Simulation summary

When HgO [Pm-3m] is calculated with PET-OMat-S (machine-learned potential), the unit cell volume (2 atoms) is 27.83 Å³. When MgTi$_3$Cu$_4$ [#166] is calculated with EAM (force field), the unit-cell volume (hexagonal axes, Z = 3) is 371.5 Å³. When ZrAgGa [P63/mmc] is calculated with DFT (r2SCAN), the cell volume V is 109.7 Å³ and the number of formula units Z is 2. When β-ThSi$_2$ is calculated with vdW-DF3-opt2, the conventional cell volume is 60.90 Å³ and the number of formula units Z is 1. We ran DFT (PBEsol) on CaC$_4$Se$_4$ [#141] and found that its cell volume is 959.5 Å³, its number of formula units Z is 4 and its volume per atom is 26.65 Å³. When GaAlSe$_3$ [#36] is calculated with HSE06+D3(BJ), the cell volume V (Z = 4) is 435.5 Å³ and the volume per atom is 21.77 Å³. When BaCu$_3$NbO$_5$ [#2] is calculated with DFT (r2SCAN), the conventional cell volume is 1135 Å³ and the number of formula units Z is 8. We ran SCAN on BaPd(IO3)4 [P1] and found that its unit-cell volume is 298.1 Å³, its number of formula units Z is 1 and its volume per atom is 16.56 Å³. When GdYB8 [Cmmm] is calculated with DFT (r2SCAN), the volume of the unit cell (40 atoms) is 408.8 Å³ and the volume per atom is 10.22 Å³. We ran hybrid DFT (HSE06) on NaBaScWO6 [F-43m] and found that its cell volume V (40 atoms) is 518.8 Å³. When CuMg$_{26}$O$_{27}$ [#139] is calculated with DFT (r2SCAN), the volume of the conventional unit cell is 997.9 Å³, the number of atoms in the cell is 108 and the volume per atom is 9.240 Å³. We ran EAM (force field) on AgCu$_5$ [#123] and found that its cell volume is 78.19 Å³, its number of atoms in the cell is 6 and its volume per atom is 13.03 Å³. We ran SevenNet-l3i5 (machine-learned potential) on Ti$_3$TaCN$_3$ [#123] and found that its unit cell volume (Z = 1) is 80.58 Å³. When MgZrS$_2$ [#194] is calculated with DFT (LDA), the unit cell volume is 134.4 Å³ and the number of formula units Z is 2. We ran DFT (PBE) on rhombohedral GeTe and found that its cell volume (hexagonal axes) is 173.2 Å³ and its number of formula units Z is 3. When C5H5FBrN [P21/m] is calculated with r2SCAN+D3(BJ), the volume of the conventional unit cell (Z = 2) is 315.2 Å³. When ScB$_3$N$_4$ [#38] is calculated with MS1, the cell volume V (Z = 2) is 130.4 Å³ and the volume per atom is 8.149 Å³. When ordered CdS$_{0.5}$Se$_{0.5}$ [#26] is calculated with Stillinger-Weber (force field), the unit cell volume (8 atoms) is 209.8 Å³. We ran DFT (r2SCAN) on CeDyZn2As2O2 [P4mm] and found that its unit cell volume (8 atoms) is 142.0 Å³. We ran PET-OMat-S (machine-learned potential) on Y$_2$GeSnO$_7$ [#8] and found that its conventional cell volume is 337.1 Å³, its number of formula units Z is 2 and its volume per atom is 15.32 Å³. When Na$_5$SbO$_5$ [#12] is calculated with DFT (r2SCAN), the unit-cell volume is 283.6 Å³ and the number of formula units Z is 2. When Co$_2$OF$_2$ [#139] is calculated with PBE+U, the cell volume (Z = 4) is 382.0 Å³ and the volume per atom is 19.10 Å³. When Mg$_2$Zn$_3$STe$_4$ [#160] is calculated with DFT (r2SCAN), the cell volume (hexagonal axes) is 858.7 Å³ and the number of formula units Z is 3. When Be$_3$AlCrN$_5$ [#4] is calculated with DFT (r2SCAN), the volume of the conventional unit cell (20 atoms) is 173.8 Å³. When cubic Cs$_3$Sb is calculated with HSEsol, the cell volume (16 atoms) is 739.5 Å³. When Hf9C8O2 [R-3m] is calculated with DFT (PBEsol), the unit cell volume (hexagonal axes) is 689.1 Å³ and the number of atoms in the cell is 57. When fluorite-type AuGa$_2$ is calculated with MACE-MPA-0 (machine-learned potential), the unit cell volume (12 atoms) is 238.9 Å³ and the volume per atom is 19.91 Å³. When TiRu$_3$O$_8$ [#10] is calculated with GFN1-xTB (tight binding), the unit cell volume (12 atoms) is 122.5 Å³. We ran DFT (r2SCAN) on MgCd$_3$Te$_4$ [#38] and found that its unit cell volume is 558.1 Å³, its number of formula units Z is 2 and its volume per atom is 34.88 Å³. When hexagonal-diamond Ge is calculated with PET-OMAD-S (machine-learned potential), the unit-cell volume is 91.07 Å³ and the number of atoms in the cell is 4. We ran DFT (PBEsol) on Pt$_5$Cd [#65] and found that its unit cell volume (12 atoms) is 185.8 Å³. When PtAl4 [R-3m] is calculated with HISS, the unit-cell volume (hexagonal axes, 15 atoms) is 235.5 Å³.